Simulation summary

Within r2SCAN, Pb-alloyed NiGa5 (Pb site fraction 4/20 on the Ga sublattice) (remark: it fails the test of stability) is found to have a relative volume change upon formation from the pure elements of -3.81 %, a formation enthalpy of -0.0930 eV/atom and a ΔE vs. competing phases of 0.0851 eV/atom.
AuSn2 co-doped with Pd (1 of 8 Au sites) and Ga (3 of 16 Sn sites) was studied in r2SCAN, where its relative volume change upon formation from the pure elements equals 1.68 %, its formation enthalpy equals -0.1818 eV/atom and its ΔE vs. competing phases equals 0.0307 eV/atom.
Ni3In co-doped with Zn (7 of 18 Ni sites) and Sb (3 of 6 In sites) was studied in r2SCAN (remark: it fails the test of stability), where its relative volume change upon formation from the pure elements equals -14.5 %, its formation enthalpy equals -0.105 eV/atom and its ΔE vs. competing phases equals 0.15 eV/atom.
Within r2SCAN, CuSn with Zn on 2 of 10 Sn sites (remark: it fails the test of stability) is found to have a relative volume change upon formation from the pure elements of -2.12 %, a formation enthalpy of -0.00799 eV/atom and a ΔE vs. competing phases of 0.055 eV/atom.